DFT results

compound; symmetry; functional; difference between the lowest direct and fundamental band gaps (E_dir − Eg) in DD-r2SCANH [eV]
orthorhombic In2LiSbO6; #31; DD-r²SCANH with spin-orbit coupling; 0.06
orthorhombic AlCaCsTe3; #63; DD-r²SCANH with spin-orbit coupling; 0.00
monazite-type CaSO4; -; DD-r²SCANH; 0.00
tetragonal ordered Sr0.5Ca0.5O; #141; DD-r²SCANH with spin-orbit coupling; 0.00
rhombohedral ScBiO3; #161; DD-r²SCANH with spin-orbit coupling; 0.07
rhombohedral AlLaH6; #166; DD-r²SCANH with spin-orbit coupling; 0.62
SrBe(CN2)2; I-42d; DD-r²SCANH with spin-orbit coupling; 0.15
rhombohedral W2SnSr4O12; #148; DD-r²SCANH with spin-orbit coupling; 0.05